{"formula": "rucklidgeite (PbBi₂Te₄)", "xc": "optB86b-vdW", "magnetic moment per formula unit [μB]": 0.00}
{"formula": "nickel platinum oxide Ni₃PtO₅", "sg": "Pm, no. 6", "xc": "r2SCAN+U", "net moment [μB/formula unit]": 0.00}
{"formula": "rock salt YSb", "xc": "r2SCAN+rVV10", "net moment per formula unit [μB]": 0.00}
{"formula": "VPd₅ intermetallic", "sg": "Cmmm, no. 65", "xc": "PBEsol+SOC", "remark": "other calculations of this phase find no net moment", "magnetic moment [μB per formula unit]": 0.79}